Simulation summary

formula & space group & case & functional & result \\
\hline
C6H12O6Re2S2 & P-1, triclinic & under an applied pressure of 2 GPa & DD-PBE0 & theoretical lowest direct bandgap 4.174 eV \\
O8Sn3Ti & Immm, orthorhombic & - & HSE06 hybrid DFT & theoretical lowest direct bandgap 3.816 eV; direction-averaged hole mass mh (harmonic mean) 1.514 mₑ \\
Cd4GeSiO8 & P2/m & - & PBE0-1/3 & theoretical lowest direct bandgap 3.926 eV \\
carbon bisulfide & Pna21, orthorhombic & under an applied pressure of 1.5 GPa & r2SCAN+D3(BJ) & theoretical lowest direct bandgap 3.128 eV \\